DFT results

compound, space group, method, remark, result
SnBaTe2, R-3m, r2SCAN, -, cell volume (hexagonal axes) 460.2 Å³; number of atoms in the cell 12
Pt9Fe7, I4/mmm, PBEsol, not the ground state, cell volume (Z = 2) 436.4 Å³